r2SCAN+rVV10 predicts that BiAuTe2 (space group Pnma) has a NN Au–Te separation of 2.67 Å and a NN Bi–Te separation of 2.96 Å.

r2SCAN gives BaMgPt (space group Pnma) a NN Mg–Pt separation of 2.71 Å and a NN Ba–Pt separation of 3.30 Å.

r2SCAN gives Y3InB (space group Pm-3m) a NN Y–B separation of 2.52 Å and a NN Y–In separation of 3.57 Å.

r2SCAN+rVV10 predicts that C<sub>12</sub>H<sub>9</sub>FN<sub>2</sub>O (space group Cc) has a NN H–N separation of 1.03 Å, a NN C–H separation of 1.08 Å, a NN C–O separation of 1.23 Å, a NN C–N separation of 1.34 Å, a NN C–F separation of 1.35 Å and a distance between nearest carbon atoms of 1.38 Å.

r2SCAN predicts that PmTiSbO<sub>6</sub> (space group P-31c) has a NN Ti–O separation of 1.97 Å, a NN Sb–O separation of 1.98 Å and a NN Pm–O separation of 2.39 Å.

r2SCAN+rVV10 predicts that Y<sub>2</sub>Fe (space group I4/mmm) has a NN Y–Fe separation of 2.96 Å.

r2SCAN predicts that NbMo<sub>5</sub> (space group Cmmm) has a distance between nearest molybdenum atoms of 2.73 Å and a NN Nb–Mo separation of 2.76 Å.

r2SCAN+U gives Ti<sub>2</sub>VO<sub>3</sub>(PO<sub>4</sub>) (space group P1) a NN P–O separation of 1.52 Å, a NN Ti–O separation of 1.80 Å and a NN V–O separation of 2.06 Å.

r2SCAN predicts that Cu2InIrO6 (space group C2/c) has a NN Cu–O separation of 1.89 Å, a NN Ir–O separation of 1.89 Å and a NN In–O separation of 2.15 Å.

r2SCAN gives V<sub>2</sub>Rh<sub>3</sub>Si (space group Cmmm) a NN Rh–Si separation of 2.49 Å and a NN V–Rh separation of 2.53 Å.

r2SCAN+rVV10 predicts that Ag2TiTe3 (space group P21/m) has a NN Ti–Te separation of 2.62 Å and a NN Ag–Te separation of 2.73 Å.

r2SCAN predicts that La<sub>6</sub>CoSn<sub>2</sub>S<sub>14</sub> (space group P3) has a NN Sn–S separation of 2.35 Å, a NN Co–S separation of 2.57 Å and a NN La–S separation of 2.82 Å.

r2SCAN gives Co<sub>2</sub>Ga<sub>9</sub> (space group P2<sub>1</sub>/c) a NN Co–Ga separation of 2.34 Å.

r2SCAN+U gives NaBa<sub>3</sub>MoO<sub>6</sub> (space group C2/c) a NN Mo–O separation of 1.93 Å, a NN Na–O separation of 2.41 Å and a NN Ba–O separation of 2.67 Å.

r2SCAN gives V7Zn (space group R-3m) a distance between nearest vanadium atoms of 2.50 Å and a distance between nearest zinc atoms of 2.52 Å.

r2SCAN+rVV10 gives CsPu<sub>2</sub>Cl<sub>8</sub> (space group P4/mmm) a NN Pu–Cl separation of 2.80 Å and a NN Cs–Cl separation of 3.47 Å.

r2SCAN predicts that NaCd<sub>2</sub>ZnF<sub>8</sub> (space group Cmmm) has a NN Zn–F separation of 1.91 Å, a NN Na–F separation of 2.18 Å and a NN Cd–F separation of 2.19 Å.

r2SCAN predicts that LaPdIrO6 (space group P-31c) has a NN Ir–O separation of 1.96 Å, a NN Pd–O separation of 2.00 Å and a NN La–O separation of 2.44 Å.

r2SCAN predicts that orthorhombic CaBeZr₂N₄ (space group Cmcm, #63) has a NN Be–N separation of 1.70 Å, a NN Zr–N separation of 2.18 Å and a NN Ca–N separation of 2.54 Å.

r2SCAN+rVV10 gives C17H18FeO (space group P1) a NN H–C separation of 1.08 Å, a NN C–O separation of 1.22 Å, a distance between nearest carbon atoms of 1.34 Å and a NN Fe–C separation of 2.02 Å.

r2SCAN gives BaY<sub>2</sub>Mg<sub>9</sub> (space group R-3m) a distance between nearest magnesium atoms of 3.01 Å, a NN Y–Mg separation of 3.43 Å and a NN Ba–Mg separation of 3.57 Å.

r2SCAN+rVV10 gives KTl<sub>5</sub>Br<sub>6</sub> (space group C2/m) a NN K–Br separation of 3.24 Å and a NN Tl–Br separation of 3.29 Å.

r2SCAN+rVV10 predicts that dilithium tartrate (space group P2<sub>1</sub>/c) has a NN H–O separation of 0.99 Å, a NN H–C separation of 1.09 Å, a NN C–O separation of 1.26 Å and a NN Li–O separation of 1.89 Å.

r2SCAN gives LiMgPdSb (space group F-43m) a NN Li–Mg separation of 2.82 Å, a NN Li–Sb separation of 2.82 Å and a NN Mg–Pd separation of 2.82 Å.

r2SCAN predicts that AcPt<sub>2</sub>Pb (space group Pmma) has a NN Pt–Pb separation of 2.73 Å, a distance between nearest platinum atoms of 2.88 Å and a NN Ac–Pt separation of 3.04 Å.

r2SCAN+U gives orthorhombic perovskite dysprosium cobaltate a NN Co–O separation of 1.91 Å and a NN Dy–O separation of 2.22 Å.

r2SCAN predicts that Ra<sub>3</sub>Os<sub>2</sub>O<sub>9</sub> (space group R-3m) has a NN Os–O separation of 1.84 Å and a NN Ra–O separation of 2.82 Å.

r2SCAN gives CeUO5 (space group C2/c) a NN U–O separation of 2.00 Å and a NN Ce–O separation of 2.16 Å.

r2SCAN+U predicts that Mg<sub>2</sub>NiO<sub>3</sub> (space group Immm) has a NN Mg–O separation of 2.09 Å and a NN Ni–O separation of 2.10 Å.

r2SCAN predicts that Hf<sub>2</sub>Cu<sub>3</sub> (space group I4/mmm) has a distance between nearest copper atoms of 2.58 Å and a NN Hf–Cu separation of 2.75 Å.

r2SCAN predicts that Y<sub>5</sub>O<sub>4</sub>(TeO<sub>3</sub>)<sub>2</sub>Br<sub>3</sub> (space group C2/m) has a NN Te–O separation of 1.83 Å, a NN Y–O separation of 2.14 Å and a NN Y–Br separation of 3.04 Å.

r2SCAN predicts that Rh<sub>9</sub>Ir<sub>2</sub>Pd (space group P4/mmm) has a NN Rh–Ir separation of 2.65 Å, a distance between nearest rhodium atoms of 2.68 Å and a NN Rh–Pd separation of 2.70 Å.